At the Stillinger-Weber (force field) level, CdHgSTe (R3m) shows a unit-cell volume (hexagonal axes) of 349.4 Å³ and a number of atoms in the cell of 12.
At the revTPSS level, Ca3Ag3As2P (P-62m, no. 189) shows a unit-cell volume (9 atoms) of 185.4 Å³.
At the DFT (PBEsol) level, Mg2TiO4 (Pbam, no. 55) shows a unit-cell volume of 142.3 Å³ and a number of formula units Z of 2.
At the HISS level, SnGeAs2 (I-42d) (remark: doubtful: it relaxed to a cell whose proportions differ from the given one's by over 8%) shows a unit-cell volume (16 atoms) of 402.1 Å³ and a volume per atom of 25.13 Å³.